DFT results

HfTe3 (hafnium telluride) in P2_1/m, monoclinic by r²SCAN+rVV10 -> sliding barrier ΔE_slide 2.53 meV/Å^2, sliding energy barrier (higher value if there are two interlayer gaps) 2.53 meV/Å^2
intermetallic Mg3ZrPd12 in P4/mmm, tetragonal by r²SCAN -> colour parameter L* 82, redness (a*) -3, CIELAB b* 0.00, C* 3
SnO in Pmn21, interstitial Cu by r²SCAN+rVV10 with HSE06 band edges (remark: further charges may be stable) -> (+/0) defect level above the top of the valence band 2.04 eV, (+/0) defect level below the bottom of the conduction band 0.04 eV
GdBO3 in C2/c, at 600 K by r²SCAN -> 50% thermal conductivity accumulation frequency at 100 nm grain size 71 cm⁻¹, 90% thermal conductivity accumulation frequency at 100 nm grain size 334 cm⁻¹
ScAgP2Se6 in P-31c, sheet, 3 layers by HSE06+D3 -> cleavage energy 0.22 J/m2
BaDy2MnO5 (barium dysprosium manganese oxide) in Pnma, orthorhombic, at 300 K by r²SCAN+U -> phonon thermal conductivity 3.3 W/m-K, isotopically pure κ_ph 3.3 W/m-K, lattice contribution to the thermal conductivity with 100 nm grains 2.4 W/m-K, lattice component of thermal diffusivity 1.3 mm²/s, constant-volume volumetric heat capacity ρc_v 2.48 MJ/(m³ K), heat-capacity-weighted anharmonic linewidth (% of frequency) 2.9
MgCrF5 (magnesium chromium fluoride) in P2_1/c, monoclinic by r²SCAN+U -> EFG V_zz (Mg) 2.12 ×10²¹ V/m², quadrupole asymmetry parameter for magnesium 0.95, magnitude of e²qQ/h at the Mg site 10.2 MHz, Mg NQR frequency ν_NQR (highest line) 2.72 MHz, EFG V_zz (Cr) 4.54 ×10²¹ V/m², quadrupole asymmetry parameter for chromium 0.12
intermetallic Ba3Ag2Ga4 in C2/m, monoclinic by r²SCAN -> position of the reflectivity dip 480 nm, reflectance R(λ_dip) 29 %